Calculated properties

ordered W₀.₅Mo₀.₅Se₂ [No. 164] | r2SCAN + spin-orbit coupling (remark: The undoped crystal's own electrons and holes change the coefficient by 10 μV/K or more up to 10¹⁸ per cm³ at 900 K, and the second set's often at heavier doping and lower temperature too. Those values hang on the gap, and on giving electrons and holes the same relaxation time. r2SCAN usually makes a gap too narrow. HSE06 gives these bands a gap of 1.31 eV) | undoped carriers of each sign (600 K): 1.3e+16 per cm³ | undoped carriers of each sign (900 K): 5.5e+17 per cm³
K2P2S6 [Immm] | r2SCAN + spin-orbit coupling | undoped carriers of each sign (900 K): 2.1e+15 per cm³